Computed values

Task: estimate the r2SCAN+U result for orthoferrosilite (FeSiO$_{3}$).
Answer: volume of the unit cell (Z = 16) 883.2 Å³ and volume per atom 11.04 Å³

Task: estimate the MACE-MPA-0 (machine-learned potential) result for PbCdSn$_{2}$TeSe$_{3}$ [Pmm2].
Answer: cell volume V 228.9 Å³ and number of formula units Z 1

Task: estimate the DFT-r2SCAN result for RbNaCoMnSe3 [P-1].
Answer: unit cell volume (Z = 6) 1126 Å³

Task: estimate the SevenNet-l3i5 (machine-learned potential) result for RbLi2YCl6 [R-3].
Answer: volume of the conventional unit cell (hexagonal axes) 908.2 Å³ and number of atoms in the cell 30